Simulation summary

Crystal	Space group	Functional	Result
triclinic TiAl7O12	P1	SevenNet-0 (machine-learned potential)	conventional cell volume (20 atoms) 175.6 Å³
tetragonal RbFeBrCl2	I4/mcm	DFT (r2SCAN)	conventional cell volume 519.6 Å³; number of formula units Z 4
orthorhombic Ca5Nb5O17	Pnnm	DFT (r2SCAN)	conventional cell volume (54 atoms) 697.1 Å³
monoclinic BaSr3Pt2I2	Pm	PET-MAD-S 1.6 (machine-learned potential)	conventional cell volume 267.8 Å³; number of atoms in the cell 8
MgSnAs2O8	C2/m	DFT (r2SCAN)	conventional cell volume (24 atoms) 294.4 Å³
monoclinic Sc2Cr2Ge2C	C2/m	DFT (r2SCAN)	conventional cell volume 213.9 Å³; number of atoms in the cell 14; volume per atom 15.28 Å³
orthorhombic CoWO3F2	Cmcm	r2SCAN+U	conventional cell volume (28 atoms) 355.0 Å³
cubic SnIrBr	P2_13	vdW-DF3-opt2	conventional cell volume (Z = 4) 260.9 Å³